DFT results

Within r2SCAN meta-GGA, Zr4NiCu in I422 is found to have a bulk modulus B_0 of 118 GPa. Within PET-OMat-S (machine-learned potential), V3Mn in #65 is found to have a bulk modulus B_0 of 192 GPa. Sr2Au4ZnGa3 in #115 was studied in r2SCAN meta-GGA, where its bulk modulus B_0 equals 78 GPa. RbHf7N8 in #166 was studied in r2SCAN meta-GGA, where its bulk modulus B_0 equals 207 GPa. Within r2SCAN+rVV10, Pd3Hg5Te in #115 is found to have a bulk modulus B_0 of 87 GPa. Within r2SCAN meta-GGA, Pb8Ti8O23 in #25 is found to have a bulk modulus B_0 of 63 GPa. Within DFT (PBEsol), InB2 in #191 is found to have a bulk modulus B_0 of 124 GPa. Within r2SCAN meta-GGA, CaNi2Ga9 in #191 is found to have a bulk modulus B_0 of 78 GPa. Within r2SCAN meta-GGA, ScMgAl2 in #123 is found to have a bulk modulus B_0 of 75 GPa. Within r2SCAN meta-GGA, LaAg3Ti4O12 in #204 is found to have a bulk modulus B_0 of 209 GPa. Sr2GdRuO6 in P21/c was studied in r2SCAN meta-GGA, where its bulk modulus B_0 equals 146 GPa. Gd3Ga5O12 (gadolinium gallium garnet) in #230 was studied in DFT (PBE), where its bulk modulus B_0 equals 151 GPa. In the lab, Gd3Ga5O12 (Ia-3d) shows a bulk modulus of 171.9 GPa (garnet, single crystal, 298 K, Hill average of single-crystal constants, adiabatic, ultrasonic pulse). V3CAs in #63 was studied in r2SCAN meta-GGA, where its bulk modulus B_0 equals 201 GPa. Within DFT (PBEsol), tetragonal diplatinum silicide is found to have a bulk modulus B_0 of 231 GPa. PrNi2B2C in #139 was studied in r2SCAN meta-GGA, where its bulk modulus B_0 equals 180 GPa. AlGeSe in #166 was studied in r2SCAN+rVV10, where its bulk modulus B_0 equals 38 GPa. Mg3Ga2Sn in #123 was studied in r2SCAN meta-GGA, where its bulk modulus B_0 equals 52 GPa. WNi4Al in #216 was studied in r2SCAN meta-GGA (remark: doubtful), where its bulk modulus B_0 equals 238 GPa. Within HISS, Sn3Si2 in I41/amd is found to have a bulk modulus B_0 of 65 GPa. Within r2SCAN meta-GGA, Y2MgGe2 in P4/mbm is found to have a bulk modulus B_0 of 78 GPa. Within r2SCAN meta-GGA, LiScGaZr2N5 in #156 is found to have a bulk modulus B_0 of 154 GPa. RbScGaF7 in #71 was studied in SevenNet-l3i5+D3(BJ) (machine-learned potential), where its bulk modulus B_0 equals 82 GPa. Within PET-OMAD-S (machine-learned potential), Rb2K2BeAs2 in #166 is found to have a bulk modulus B_0 of 15 GPa. Within HSE06 hybrid DFT, Co2FePb in #225 is found to have a bulk modulus B_0 of 93 GPa.